* triclinic Fe$_9$Ga$_7$O$_{24}$ (space group P1, triclinic): r2SCAN+U shifted to the HSE06 gap refractive index at long wavelengths 2.11, electronic permittivity 4.44, refractive index at 589 nm 2.19, birefringence at long wavelengths 0.063, birefringence at 589 nm 0.073, Abbe number 17
* tetragonal BaCu$_2$Sb$_2$ (space group I4/mmm, tetragonal): r2SCAN meta-GGA mean Bader basin volume (Ba) 26.1 Å³, mean Bader basin volume (Cu) 16.6 Å³, mean Bader basin volume (Sb) 29.7 Å³
* tetragonal Ag$_6$ZnGa (space group P4/mmm, tetragonal): HISS density of states within about 0.2 eV of the Fermi level 0.276 states/eV per atom
* monoclinic Sr$_2$CoRuO$_6$ (space group C2/m, monoclinic): r2SCAN+U shifted to the HSE06 gap refractive index at long wavelengths 2.58, electronic permittivity 6.64, refractive index at 589 nm 2.99, birefringence at long wavelengths 0.359, birefringence at 589 nm 0.850, onset of direct absorption at 1 per μm 2.43 eV
* triclinic K$_2$TlMnBr$_6$ (space group P$\bar{1}$, triclinic): r2SCAN+U+rVV10 sizes of spin moments (with spin-orbit coupling, Mn) 4.45 μB
* La2AsN (space group P2/c): r2SCAN+rVV10 shear modulus 29.9 GPa, Young's modulus 75.7 GPa, Poisson ratio 0.26, density 5.99 g/cm³, hydrostatic bulk modulus 52.5 GPa, universal anisotropy index 2.1
* monoclinic Sn$_2$Ge$_2$Se$_2$STe (space group Pm, monoclinic): r2SCAN+rVV10 density 5.505 g/cm³, mean distance to the nearest neighbour 2.602 Å, lattice constant a 4.688 Å, lattice constant b 3.987 Å, lattice constant c 11.30 Å, β of the conventional cell 90.35 °
* tetragonal CaLaRu$_2$Si$_2$ (space group P4mm, tetragonal): r2SCAN meta-GGA formation energy -0.79 eV per atom
* wurtzite CdSe: mBJ calculated smallest direct gap 1.967 eV [lab value: band gap = 1.74 eV (α, 298 K)]
* Ba2SrBiN (space group P4/mmm): r2SCAN+rVV10 nearest neighbours (Sr–N) 2.63 Å, nearest neighbours (Ba–N) 2.75 Å, nearest neighbours (Ba–Bi) 3.80 Å
* trigonal CuScS$_2$ (space group P3m1, trigonal): r2SCAN meta-GGA (remark: signs depend on the cell's orientation) piezoelectric stress coefficient (e15) 0.25 C/m², piezoelectric stress coefficient (e22) -0.37 C/m², piezoelectric stress coefficient (e31) 0.16 C/m², piezoelectric stress coefficient (e33) 0.09 C/m²
* monoclinic CaCo$_3$P$_2$ (space group C2/m, monoclinic): r2SCAN meta-GGA magnetisation 0.036 T, spin polarisation at Fermi level 10 %
* orthorhombic Sr$_2$MgAs$_2$ (space group Cmc2$_1$, orthorhombic), temperature: 300 K: r2SCAN+rVV10 cubic forces at classical thermal displacements percent of harmonic 17, four phonon percent of heat carrying phonons scattering 5, tunnelling percent of conductivity 4
* Fm$\bar{3}$m ThP(100)/C2/m Ni$_3$Sn$_4$(001): r2SCAN+rVV10 work of separation 1.65 J/m², shortest distance across 3.15 Å, contact potential -1.49 eV
* tetragonal Cu$_6$TaVS$_8$ (space group P$\bar{4}$m2, tetragonal), electron carriers: r2SCAN with spin–orbit coupling (remark: The undoped crystal's own electrons and holes change the coefficient by 10 μV/K or more up to 10¹⁸ per cm³ at 900 K, and the second set's often at heavier doping and lower temperature too. Those values hang on the gap, and on giving electrons and holes the same relaxation time. r2SCAN usually makes a gap too narrow. HSE06 gives these bands a gap of 2.14 eV) Seebeck coefficient at 600 K (doping 1e+18 per cm³) -716 μV/K, Seebeck coefficient at 600 K (doping 1e+19 per cm³) -518 μV/K, Seebeck coefficient at 600 K (doping 1e+20 per cm³) -324 μV/K, Seebeck coefficient at 600 K (doping 1e+21 per cm³) -149 μV/K
* monoclinic Tl$_2$PbRuF$_8$ (space group P2/m, monoclinic): r2SCAN shifted to the HSE06 gap refractive index at 589 nm (at 36° from a) 1.78, refractive index at 589 nm (along b) 1.86, refractive index at 589 nm (at 41° from c) 1.91
* LiMgPdSn-type MnFeCoGe: r2SCAN meta-GGA shear modulus 96 GPa
* hexagonal In$_3$NiAl$_3$Ge$_2$ (space group P$\bar{6}$2m, hexagonal): DFT (PBEsol) volume 18.5 Å³ per atom
* Pm$\bar{3}$m HfIr$_3$(111)/P4/mmm CoPt(101): r2SCAN+rVV10 work of separation 4.89 J/m², shortest distance across 2.61 Å, contact potential -0.115 eV
* triclinic Co(C$_2$H$_8$N$_2$)(C$_2$O$_4$) (space group P$\bar{1}$, triclinic): r2SCAN+rVV10 field gradient Vzz (N) -6.79 ×10²¹ V/m², field gradient's asymmetry (N) 0.32, quadrupole coupling size (N) 3.35 MHz, highest NQR line (N) 2.78 MHz, field gradient Vzz (Co) -9.89 ×10²¹ V/m², field gradient's asymmetry (Co) 0.93
* CaBiS2Br (space group C2/m): PET-MAD-S 1.6+D3(BJ) (machine-learned potential) lowest optical phonon at the zone centre (negative if imaginary) 31.52 cm⁻¹, mean lattice thermal conductivity at 300 K 1.690 W/(m K), mean lattice thermal conductivity at 300 K with a single isotope of each element 1.697 W/(m K)
* Fe6Ga2B (space group P-62m): PBEsol+DMFT at 600 K with a fixed double counting magnetic ions' share of the states at the poorer edge of the gap by DMFT, taken as 0 if there is no gap or a wide band sets it 0.00 %, mean lasting moment of the Fe atoms by DMFT 1.58 μB
* orthorhombic La$_3$InO$_6$ (space group Cmc2$_1$, orthorhombic): GW (G0W0@r2SCAN) calculated least direct gap 4.78 eV, quasiparticle weight at valence top 0.76, quasiparticle weight at conduction bottom 0.82, calculated band gap with spin-orbit coupling 4.65 eV, calculated least direct gap with spin-orbit coupling 4.78 eV
* Cd3Hg3SSe5 (space group Cm): HSE06 hybrid DFT formation energy -0.52 eV per atom